Calculated properties

We ran r2SCAN on RuOF₂ [P2₁/c, no. 14] and found that its net magnetic moment μ is 0.0 μ_B/atom.
When H8N2ClF [F-43m] is calculated with MS2, the computed lowest direct bandgap is 5.821 eV.
We ran r2SCAN on HfCu₂Zn₃ [P6₃/mmc, no. 194] and found that its Re(ε) at 633 nm is -9.9 and its imaginary part of the dielectric function at 633 nm is 21.
When InAl₂P₃ [Cc, no. 9] is calculated with DD-RSH-CAM with spin-orbit coupling, the computed minimum direct energy gap less the fundamental gap with the dielectric-dependent range-separated hybrid DD-RSH-CAM is 0.21 eV.